Simulation summary

When monoclinic AgSb₂Te₃Cl (P2₁/m) is calculated with r2SCAN+rVV10, the shear modulus is 14 GPa and the Young's modulus is 36 GPa.

We ran r2SCAN on tetragonal Ni₆SiSb (P4/mmm) and found that its shear modulus is 91.0 GPa, its Young's modulus is 238 GPa, its Poisson ratio is 0.31, its density is 9.07 g/cm³, its hydrostatic bulk modulus is 209 GPa and its universal anisotropy index is 0.15.

When tetragonal Ca-Rh-Pt-Ga compound Ca₂RhPt₃Ga₄ (P-4m2) is calculated with r2SCAN, the shear modulus is 30.7 GPa, the Young's modulus is 84.6 GPa, the Poisson ratio is 0.38, the density is 9.39 g/cm³, the hydrostatic bulk modulus is 117 GPa and the universal anisotropy index is 0.32.

We ran r2SCAN on monoclinic silver copper fluoride (Ag₂CuF₄) (C2/m) and found that its shear modulus is 13.3 GPa, its Young's modulus is 37.6 GPa, its Poisson ratio is 0.41, its density is 6.55 g/cm³, its hydrostatic bulk modulus is 52.6 GPa and its universal anisotropy index is 7.0.

We ran r2SCAN on hexagonal Zr₃NiCuAuAl₃ (P-6) and found that its shear modulus is 74.7 GPa, its Young's modulus is 191 GPa, its Poisson ratio is 0.28, its density is 7.33 g/cm³, its hydrostatic bulk modulus is 142 GPa and its universal anisotropy index is 0.66.

We ran r2SCAN+rVV10 on orthorhombic calcium mercury carbide (CaHgC₄) (Fmmm) and found that its shear modulus is 72 GPa and its Young's modulus is 174 GPa.

When monoclinic barium calcium iron nitride (BaCaFeN₂) (C2/m) is calculated with r2SCAN, the shear modulus is 25.2 GPa, the Young's modulus is 65.9 GPa, the Poisson ratio is 0.31, the density is 4.41 g/cm³, the hydrostatic bulk modulus is 55.7 GPa and the universal anisotropy index is 0.75.

We ran r2SCAN+rVV10 on monoclinic SrPTe₃ (P2₁/c) and found that its shear modulus is 13.2 GPa, its Young's modulus is 34.5 GPa, its Poisson ratio is 0.31, its density is 5.08 g/cm³, its hydrostatic bulk modulus is 29.5 GPa and its universal anisotropy index is 0.56.

When Zr2TiRh2In3 (Amm2) is calculated with r2SCAN, the shear modulus is 57.4 GPa, the Young's modulus is 150 GPa, the Poisson ratio is 0.30, the density is 8.41 g/cm³, the hydrostatic bulk modulus is 127 GPa and the universal anisotropy index is 0.10.

We ran r2SCAN on tetragonal Nb-Mo-Ga compound Nb₂MoGa₂ (P4/mbm) and found that its shear modulus is 93.6 GPa, its Young's modulus is 241 GPa, its Poisson ratio is 0.29, its density is 8.66 g/cm³, its hydrostatic bulk modulus is 191 GPa and its universal anisotropy index is 1.4.

When Hg4CdSe5 (P3m1) is calculated with r2SCAN+rVV10, the shear modulus is 12.4 GPa, the Young's modulus is 34.5 GPa, the Poisson ratio is 0.39, the density is 7.52 g/cm³, the hydrostatic bulk modulus is 53.1 GPa and the universal anisotropy index is 0.36.

When orthorhombic tungsten ruthenium phosphide (WRuP) (Pnma) is calculated with r2SCAN, the shear modulus is 111 GPa and the Young's modulus is 296 GPa.

We ran LDA on Sc2CoCuSn2 (Pmc21) and found that its shear modulus is 43 GPa and its Young's modulus is 115 GPa.

We ran r2SCAN on Ti3RhIr2 (Cmmm) and found that its shear modulus is 78.1 GPa, its Young's modulus is 211 GPa, its Poisson ratio is 0.35, its density is 11.8 g/cm³, its hydrostatic bulk modulus is 232 GPa and its universal anisotropy index is 0.29.

When orthorhombic Ag₂S (silver(I) sulfide) (Cmcm) is calculated with r2SCAN, the shear modulus is 9.3 GPa, the Young's modulus is 25.7 GPa, the Poisson ratio is 0.38, the density is 6.73 g/cm³, the hydrostatic bulk modulus is 25.6 GPa and the universal anisotropy index is 2.4. Experimentally, Ag2S (acanthite, P21/c) has a density of 7.2 g/cm³.

We ran r2SCAN on tetragonal Y-Mg-Ru compound Y₂Mg₂Ru (I4/mmm) and found that its shear modulus is 31.4 GPa, its Young's modulus is 79.2 GPa, its Poisson ratio is 0.26, its density is 4.56 g/cm³, its hydrostatic bulk modulus is 51.5 GPa and its universal anisotropy index is 1.3.

When tetragonal niobium chromium carbide (Nb₄CrC₄) (I4/m) is calculated with PBEsol, the shear modulus is 173 GPa and the Young's modulus is 424 GPa.

When triclinic CaZrGeO₅ (P-1) is calculated with r2SCAN, the shear modulus is 59 GPa and the Young's modulus is 150 GPa.

We ran r2SCAN on trigonal Rh-Cu-Ga compound Rh₃CuGa₂ (P-3m1) and found that its shear modulus is 87.0 GPa, its Young's modulus is 230 GPa, its Poisson ratio is 0.32, its density is 10.7 g/cm³, its hydrostatic bulk modulus is 214 GPa and its universal anisotropy index is 0.53.

When Hf4NiRh (F-43m) is calculated with r2SCAN, the shear modulus is 36 GPa and the Young's modulus is 100 GPa.

When Mg3Hf4Co4Cu3Sb7 (R3) is calculated with r2SCAN, the shear modulus is 69 GPa and the Young's modulus is 171 GPa.

We ran r2SCAN+rVV10 on cubic Ba₄P₂S (Fd-3m) and found that its shear modulus is 5.3 GPa, its Young's modulus is 14.9 GPa, its Poisson ratio is 0.42, its density is 3.65 g/cm³, its hydrostatic bulk modulus is 30.3 GPa and its universal anisotropy index is 3.9.

We ran r2SCAN on orthorhombic titanium niobium boride (TiNbB₄) (Immm) and found that its shear modulus is 247 GPa, its Young's modulus is 572 GPa, its Poisson ratio is 0.16, its density is 5.73 g/cm³, its hydrostatic bulk modulus is 278 GPa and its universal anisotropy index is 0.16.

When tetragonal Ca-Ti-Nb-Ir compound CaTiNbIr₂ (I-4m2) is calculated with r2SCAN, the shear modulus is 47.4 GPa, the Young's modulus is 128 GPa, the Poisson ratio is 0.36, the density is 9.38 g/cm³, the hydrostatic bulk modulus is 149 GPa and the universal anisotropy index is 0.25.

When NbIrAl2 (P4/mmm) is calculated with r2SCAN, the shear modulus is 105 GPa, the Young's modulus is 266 GPa, the Poisson ratio is 0.27, the density is 9.37 g/cm³, the hydrostatic bulk modulus is 188 GPa and the universal anisotropy index is 0.59.

When monoclinic potassium iron fluoride (K₂FeF₅) (C2/m) is calculated with r2SCAN+U, the shear modulus is 22.6 GPa, the Young's modulus is 57.1 GPa, the Poisson ratio is 0.26, the density is 3.19 g/cm³, the hydrostatic bulk modulus is 39.3 GPa and the universal anisotropy index is 0.13. Measurements on K2FeF5 (orthorhombic, Pn2_1a, Pna21) find a density of 3.16 g/cm³ (measured density).

When ZrCuIn (P63mc) is calculated with r2SCAN, the shear modulus is 64.6 GPa, the Young's modulus is 162 GPa, the Poisson ratio is 0.25, the density is 7.85 g/cm³, the hydrostatic bulk modulus is 107 GPa and the universal anisotropy index is 0.21.

We ran r2SCAN on cubic BaSrMgWO₆ (F-43m) and found that its shear modulus is 87 GPa and its Young's modulus is 217 GPa.

We ran r2SCAN on orthorhombic chromium nickel silicide (CrNi₂Si₃) (Pmc2₁) and found that its shear modulus is 109 GPa, its Young's modulus is 276 GPa, its Poisson ratio is 0.26, its density is 5.89 g/cm³, its hydrostatic bulk modulus is 192 GPa and its universal anisotropy index is 0.77.

When tetragonal Fe-Pt-Be compound FePtBe₂ (I4/mmm) is calculated with r2SCAN, the shear modulus is 78 GPa and the Young's modulus is 205 GPa.

We ran r2SCAN on L11 NiCu (R-3m) and found that its shear modulus is 81.0 GPa, its Young's modulus is 213 GPa, its Poisson ratio is 0.32, its density is 9.33 g/cm³, its hydrostatic bulk modulus is 194 GPa and its universal anisotropy index is 1.4. Measurements on Cu0.5Ni0.5 (alloy, Fm-3m) find a Young's modulus of 200 GPa (film, homogeneous annealed foil, (111) texture, in-plane, microtensile test).

When Y4ZrSi3 (P-31m) is calculated with r2SCAN, the shear modulus is 56.3 GPa, the Young's modulus is 137 GPa, the Poisson ratio is 0.22, the density is 4.70 g/cm³, the hydrostatic bulk modulus is 80.5 GPa and the universal anisotropy index is 0.06.